In2SnS (I-42d), at 300 K by r²SCAN+rVV10 => median mean free path of heat-carrying phonons 86 nm, median heat-carrier speed 1.7 km s⁻¹, median heat-carrier lifetime 57 ps
OsS2 (Pnnm) by r²SCAN => net magnetic moment μ 0.00 μ_B/atom
cubic Nb3Sb4Te3 (Im-3m) by r²SCAN+rVV10 => shear modulus of elasticity 34 GPa, Young modulus 92 GPa
rhombohedral AtLaLi2O6 (R-3) by r²SCAN => unsigned quadrupole coupling constant (QCC) of La 94.6 MHz, highest ν_NQR(La) 20.3 MHz, electric field gradient Vzz at At 0.175 ×10²¹ V/m², quadrupole asymmetry parameter for astatine 0.00, electric field gradient Vzz at O 14.3 ×10²¹ V/m², quadrupole asymmetry parameter for oxygen 0.06
KCaPuBr6 (P-31c) by r²SCAN+rVV10 => E_above_hull 31 meV/atom, cohesive energy of the solid 3.81 eV atom⁻¹, density ρ 4.09 g/cm³, SOC-corrected formation energy -2.044 eV atom⁻¹
CsCl-type ClCs, V_Cl migration, singly positive by HSE (remark: not checked against measurements) => migration energy for a single jump over the shortest distance (4.14 Å) 0.29 eV
monoclinic Ru7Sn3 (C2/m) by HSE12s => cell volume per atom 15.1 Å³/atom
monoclinic In2La2S5Se (Cm) by optB88-vdW => computed direct band gap 0.364 eV
SrSnWO6 (P-31c) by r²SCAN => electric field gradient Vzz at Sr -0.86 ×10²¹ V/m², quadrupole asymmetry parameter for strontium 0.00, unsigned quadrupole coupling constant (QCC) of Sr 6.31 MHz, highest ν_NQR(Sr) 1.05 MHz, electric field gradient Vzz at Sn 2.26 ×10²¹ V/m², quadrupole asymmetry parameter for tin 0.00
(0 0 1)-oriented monoclinic Cr2S4Zr surface (C2/m), d_slab = 16.2 Å by r²SCAN (remark: doubtful: it includes the strain energy of another functional's geometry) => surface energy γ 0.40 J m-2
amorphous Ge26Se40Te34 by r²SCAN+rVV10 (remark: a learned potential made the glass) => density ρ 4.77 g/cm³
monoclinic AgC5N6H3 (P2_1/c) by GGA-PBEsol (remark: without LO-TO splitting) => highest phonon wavenumber at q = 0 (without LO–TO splitting) 3071 cm⁻¹
cubic O6ScY3 (Ia-3) by r²SCAN => bulk modulus B 153 GPa
orthorhombic GdTe4U (Imm2) by r²SCAN+rVV10 => shortest Te–Te distance 3.04 Å, nearest-neighbour Gd–Te distance 3.06 Å, nearest-neighbour U–Te distance 3.08 Å
tetragonal ordered Mg4In2.5Ga0.5 (I-4) by r²SCAN => electric field gradient Vzz at Ga 9.20 ×10²¹ V/m², quadrupole asymmetry parameter for gallium 0.00, unsigned quadrupole coupling constant (QCC) of Ga 38.0 MHz, highest ν_NQR(Ga) 19.0 MHz
CsInSnCl6 (P312) by r²SCAN+rVV10 => nearest-neighbour In–Cl distance 2.53 Å, nearest-neighbour Sn–Cl distance 2.84 Å, nearest-neighbour Cs–Cl distance 3.43 Å
monoclinic MoSSe3W (P2_1/m), two-dimensional crystal, 1-layer by r²SCAN+D3(BJ) => cleavage energy 0.44 J m-2
monoclinic Ba3Ca2SrTe6 (C2/m) by HSE06 + spin-orbit coupling => intrinsic Seebeck coefficient at 900 K -294 μV K⁻¹
tetragonal CuGaMg2S4 (I-42m), point defect Co_Mg, under the most favorable growth conditions for the defect by r²SCAN with HSE06 band edges (remark: further charges may be stable) => charge-state +3 formation energy (EF at the VB maximum) 0.62 eV, charge-state 0 formation energy (EF at the VB maximum) -0.08 eV, charge-state -1 formation energy (EF at the VB maximum) 2.41 eV
monoclinic Al2O6SiZn (C2/c) by HSE => computed VBM–CBM gap 5.69 eV
trigonal Bi2NiO6 (P-31m) by r²SCAN+U => density ρ 8.41 g/cm³, energy above the convex hull of competing phases 144 meV/atom
CsCl-type MgNd by r²SCAN => reflectance (λ = 450 nm) 56 %, reflectance (λ = 550 nm) 60 %, reflectance (λ = 633 nm) 61 %, reflectance (λ = 650 nm) 60 %
cubic ClFH8N2 (F-43m), at 2.5 GPa by HSE06+BSE => binding energy E_bind of the lowest momentum-direct exciton 0.960 eV, first bright exciton energy EX 6.565 eV, refractive index at 589 nm including excitonic effects 1.690
tetragonal BiMgRb (P4/nmm), (110)-plane biaxial strain: -0.75% by r²SCAN => strain energy 0.586 meV/atom, mean in-plane stress σ∥ (positive = tensile) -0.354 GPa